Calculated properties

BaPdH2 (space group I4/mcm) by PBEsol → unit cell volume 242.7 Å³, number of atoms in the cell 16